La<sub>6</sub>CN<sub>2</sub>F<sub>3</sub> (space group #12); r²SCAN; field gradient Vzz (C) 0.44 ×10²¹ V/m²; field gradient's asymmetry (C) 0.05; field gradient Vzz (N) -0.53 ×10²¹ V/m²; field gradient's asymmetry (N) 0.88; quadrupole coupling size (N) 0.263 MHz; highest NQR line (N) 0.255 MHz
RbBiSe<sub>2</sub>O<sub>8</sub> (space group #148); r²SCAN; field gradient Vzz (Rb) 3.15 ×10²¹ V/m²; field gradient's asymmetry (Rb) 0.00; quadrupole coupling size (Rb) 10.2 MHz; highest NQR line (Rb) 5.08 MHz; field gradient Vzz (Bi) -3.30 ×10²¹ V/m²; field gradient's asymmetry (Bi) 0.00
InY<sub>2</sub>N (space group #166); r²SCAN; field gradient Vzz (Y) 1.94 ×10²¹ V/m²; field gradient's asymmetry (Y) 0.00; field gradient Vzz (In) -30.8 ×10²¹ V/m²; field gradient's asymmetry (In) 0.00; quadrupole coupling size (In) 575 MHz; highest NQR line (In) 95.9 MHz
In<sub>2</sub>IrY<sub>8</sub> (space group #12); r²SCAN; field gradient Vzz (In) 8.16 ×10²¹ V/m²; field gradient's asymmetry (In) 0.19; quadrupole coupling size (In) 152 MHz; highest NQR line (In) 25.3 MHz
Mg<sub>2</sub>AgNaBr<sub>6</sub> (space group #15); r2SCAN+rVV10; field gradient Vzz (Mg) -0.85 ×10²¹ V/m²; field gradient's asymmetry (Mg) 0.67; quadrupole coupling size (Mg) 4.08 MHz; highest NQR line (Mg) 1.14 MHz
AcCa<sub>2</sub>LiSe<sub>4</sub> (space group #10); r2SCAN+rVV10; field gradient Vzz (Li) 0.023 ×10²¹ V/m²; field gradient's asymmetry (Li) 0.09; quadrupole coupling size (Li) 0.022 MHz; highest NQR line (Li) 0.011 MHz; field gradient Vzz (Ac) -10.9 ×10²¹ V/m²; field gradient's asymmetry (Ac) 0.21
PdBiTe (space group #31); r2SCAN+rVV10; field gradient Vzz (Bi) 52.3 ×10²¹ V/m²; field gradient's asymmetry (Bi) 0.03; quadrupole coupling size (Bi) 534 MHz; highest NQR line (Bi) 89.0 MHz; field gradient Vzz (Pd) 1.99 ×10²¹ V/m²; field gradient's asymmetry (Pd) 0.51
AlCuCOCl<sub>4</sub> (space group #2); r2SCAN+rVV10; field gradient Vzz (Cu) -4.89 ×10²¹ V/m²; field gradient's asymmetry (Cu) 0.20; quadrupole coupling size (Cu) 26.0 MHz; highest NQR line (Cu) 13.1 MHz; field gradient Vzz (Al) -1.45 ×10²¹ V/m²; field gradient's asymmetry (Al) 0.22
SnTiO<sub>3</sub> (space group #87); r2SCAN+rVV10; field gradient Vzz (Ti) 2.45 ×10²¹ V/m²; field gradient's asymmetry (Ti) 0.05; quadrupole coupling size (Ti) 14.6 MHz; highest NQR line (Ti) 3.13 MHz; field gradient Vzz (Sn) -25.3 ×10²¹ V/m²; field gradient's asymmetry (Sn) 0.33
Ni<sub>3</sub>W<sub>2</sub>Si Laves phase; r²SCAN; field gradient Vzz (W) -17.6 ×10²¹ V/m²; field gradient's asymmetry (W) 0.00; field gradient Vzz (Ni) 1.54 ×10²¹ V/m²; field gradient's asymmetry (Ni) 0.84; quadrupole coupling size (Ni) 6.02 MHz; highest NQR line (Ni) 3.34 MHz
C12H12BF2N3O (space group P-1); r2SCAN+rVV10; field gradient Vzz (B) 0.24 ×10²¹ V/m²; field gradient's asymmetry (B) 0.28; quadrupole coupling size (B) 0.237 MHz; highest NQR line (B) 0.120 MHz; field gradient Vzz (O) 12.3 ×10²¹ V/m²; field gradient's asymmetry (O) 0.31
Mo2TcSe4 (space group P-1); r²SCAN; field gradient Vzz (Tc) 4.52 ×10²¹ V/m²; field gradient's asymmetry (Tc) 0.66; quadrupole coupling size (Tc) 14.1 MHz; highest NQR line (Tc) 2.26 MHz